Simulation summary

According to r2SCAN+SOC, Ga5As3S3 [#25] has an undoped thermopower S at 900 K with relaxation time inversely proportional to the DOS of -545 μV/K.
At the SCAN level, Ag6Si2O7 [P2/c] shows a 589 nm refractive index of 2.464, a 193 nm refractive index of 1.873 and a k (193 nm) of 0.956.
At the r2SCAN+rVV10 level, Hg3AsSe4Br [#186] shows a bulk modulus K of 31 GPa.
At the r2SCAN+rVV10 with HSE06 band edges level, BeSiN2(100) [Pna21] deposited on ZrSiO4(110) [I41/amd] shows a ΔEv (BeSiN2 relative to ZrSiO4) of 3.50 eV and a ΔEc (BeSiN2 relative to ZrSiO4) of 3.51 eV.
At the r²SCAN level, MgZnGe2O6 [C2/c] shows a specific isochoric heat capacity cv at T = 298 K of 0.548 kJ/(kg K).
At the r2SCAN+rVV10 with HSE06 band edges level, MgTe2(110) [Pa-3] deposited on GaAs(110) [F-43m] shows a ΔEv (MgTe2 relative to GaAs) of -0.32 eV and a ΔEc (MgTe2 relative to GaAs) of 0.11 eV.
At the r2SCAN+rVV10 level, Cs4RbI5 [#71] shows a calculated bandgap energy of 4.41 eV.
At the LDA level, GaBiSe2Te [#156] shows a N(E) within ~0.2 eV of EF of 0.109 states/eV per atom.
According to r2SCAN+rVV10, Ba6PtAs2 [#12] has an E_exf per unit area of 32.3 meV Å⁻², an E_exf of 205 meV/atom, a N(EF) of the monolayer of 0.50 per eV per atom, a monolayer work function of 2.74 eV and a M_tot (monolayer) of 0.42 μB per formula unit.
According to r2SCAN+rVV10, EuCd2Sb2 [#164] has an absorption cross section per unit volume of a small sphere in water from 400 to 700 nm of 6.4 μm²/μm³ and an absorption cross section per unit volume of a small sphere in water from 700 to 1350 nm of 2.4 μm²/μm³.
At the PET-OMAD-S (machine-learned potential) level, TaNb3W8 [#8] shows an E_form of -0.05 eV per atom.
At the r2SCAN+rVV10 level, AlPoBr [#14] (remark: without LO-TO splitting) shows a highest Γ-point phonon frequency of 395 cm^-1.
According to r²SCAN, TiZn2/β-Ga2O3(001) has an interfacial energy of -1.02 J/m².
At the HSE06+SOC level, Bi4Se5S [#12] shows an undoped thermopower S at 300 K with relaxation time inversely proportional to the DOS of -133 μV/K, an undoped thermopower S at 600 K with relaxation time inversely proportional to the DOS of -97 μV/K and an undoped thermopower S at 900 K with relaxation time inversely proportional to the DOS of -94 μV/K.
At the r2SCAN+rVV10 with HSE06 band edges level, Im-3m K(110) on Fm-3m K2S(111) (remark: this method failed a lab check: a barrier's change between two metals on one substrate) shows an n-type Schottky barrier height of 0.310 eV and a p-type Schottky barrier height of 3.04 eV.
At the r2SCAN+U and HSE06 level, Sr2AlVO5 [#46] shows a largest thickness-shear coupling k² of 2.8 %, a maximum effective transverse piezoelectric coefficient e31,f of 0.59 C/m² and a largest energy harvesting figure of merit e31,f²/ε of 2.8 GPa.